First-principles data

Ga9Al7O24 [P1] was studied in r²SCAN, where its net moment equals 0.00 μB per atom.
Within r²SCAN, BaCrH3 [Pm-3m] is found to have a density of 4.68 g/cm³, an energy above competing phases of 149 meV/atom, a cohesive energy of 2.81 eV/atom and a states at Fermi level of 0.19 per eV per atom.